Calculated properties

Compound  Space group  Method  Remark  Result
Al3 As1 Ga1 P3  Pm, #6  PET-OMAD-S (machine-learned potential)  -  unit cell volume 167.8 Å³; number of formula units Z 1
hcp cadmium  -  AM05  -  unit cell volume 42.37 Å³; number of atoms in the cell 2; volume per atom 21.18 Å³
2H-VTe2  P63/mmc  r2SCAN+rVV10  -  unit cell volume 158.1 Å³; number of formula units Z 2; volume per atom 26.36 Å³
Cd3 Mg1 S2 Se1 Te1  Cm, #8  DFT (LDA)  -  unit cell volume (16 atoms) 429.6 Å³
Ca3Mn2Ge3O12 garnet  I4_1/a, #88  r2SCAN+U  -  unit cell volume 1878 Å³; number of formula units Z 8
CsCl-type HoRh  -  MS2  -  unit cell volume 38.04 Å³; number of atoms in the cell 2; volume per atom 19.02 Å³
SrIrO3  R-3c  DFT-r2SCAN  -  unit cell volume (hexagonal axes) 368.4 Å³; number of formula units Z 6
B2 MnHg  -  DFT-PBEsol  not the ground state  unit cell volume 34.25 Å³; number of atoms in the cell 2; volume per atom 17.12 Å³